According to DFT-r2SCAN, Ir₂EuSi₂ (space group I4/mmm, No. 139) has a shear modulus of 106 GPa, a Young's modulus of 255 GPa, a Poisson ratio of 0.21, a density of 11.5 g/cm³, a hydrostatic bulk modulus of 140 GPa and a universal anisotropy index of 0.25.
According to DFT-r2SCAN, GaTh (space group Pnma, No. 62) has a shear modulus of 46.6 GPa, a Young's modulus of 117 GPa, a Poisson ratio of 0.26, a density of 9.70 g/cm³, a hydrostatic bulk modulus of 79.5 GPa and a universal anisotropy index of 0.30.
According to DFT-r2SCAN, MoTiB₂ (space group Amm2, No. 38) has a shear modulus of 226 GPa, a Young's modulus of 533 GPa, a Poisson ratio of 0.18, a density of 6.70 g/cm³, a hydrostatic bulk modulus of 276 GPa and a universal anisotropy index of 0.06.
According to DFT-r2SCAN, PdNiSi₂ (space group Pmc2₁, No. 26) has a shear modulus of 77.0 GPa, a Young's modulus of 201 GPa, a Poisson ratio of 0.31, a density of 6.90 g/cm³, a hydrostatic bulk modulus of 172 GPa and a universal anisotropy index of 1.5.